{"formula": "Al3PAs2", "sg": "P3m1", "xc": "r²SCAN", "remark": "without LO-TO splitting", "top optical phonon [cm-1]": 434}
{"formula": "NaBaFeH7", "sg": "C222_1", "xc": "r²SCAN", "remark": "without LO-TO splitting", "top optical phonon [cm-1]": 1989}
{"formula": "ZrTaN2", "sg": "P-6", "xc": "SevenNet-l3i5 (machine-learned potential)", "remark": "without LO-TO splitting", "top optical phonon [cm-1]": 615}
{"formula": "caesium hexafluoroantimonate (CsSbF6)", "sg": "R-3", "xc": "GGA-PBEsol", "remark": "without LO-TO splitting", "top optical phonon [cm-1]": 631}
{"formula": "rock-salt titanium(III) nitride", "case": "uniaxially strained by +2.4% along [111], zero transverse strain", "xc": "GFN1-xTB (tight binding)", "remark": "without LO-TO splitting", "top optical phonon [cm-1]": 265}
{"formula": "HfZrCN", "sg": "P3m1", "xc": "GGA-PBEsol", "remark": "without LO-TO splitting", "top optical phonon [cm-1]": 699}
{"formula": "α-titanium", "case": "+1.6% biaxial strain parallel to (0001)", "xc": "PET-MAD-S 1.6 (machine-learned potential)", "remark": "without LO-TO splitting", "top optical phonon [cm-1]": 196}
{"formula": "LiHg", "sg": "Pm-3m", "case": "lattice fixed to that of LiPb", "xc": "PBE+D3", "remark": "without LO-TO splitting", "top optical phonon [cm-1]": 145}